DFT results

With r2SCAN+rVV10 with HSE06 band edges, we obtain for cobalt on the calcium site in Ca$_{6}$Bi$_{2}$AsP [P2$_{1}$/c] (Wyckoff 4e, x = 0.14, y = 0.04, z = 0.25) a zero phonon line (hole capture at charge -1) of 1.04 eV, a relaxation energy (hole capture at charge -1) of 0.26 eV, a mean phonon energy (hole capture at charge -1) of 22 meV, a lower bound on the Huang Rhys factor (hole capture at charge -1) of 11.9, a classical barrier to nonradiative capture (hole capture at charge -1) of 0.59 eV and an emission peak if radiative (hole capture at charge -1) of 0.78 eV.
With r2SCAN+rVV10 with HSE06 band edges, we obtain for nitrogen on the selenium site in Hg$_{3}$Se$_{2}$Cl$_{2}$ [I2$_{1}$3] a zero phonon line (hole capture at charge -1) of 1.58 eV, a relaxation energy (hole capture at charge -1) of 0.86 eV, a mean phonon energy (hole capture at charge -1) of 20 meV, a lower bound on the Huang Rhys factor (hole capture at charge -1) of 42.4, a classical barrier to nonradiative capture (hole capture at charge -1) of 0.15 eV and an emission peak if radiative (hole capture at charge -1) of 0.71 eV.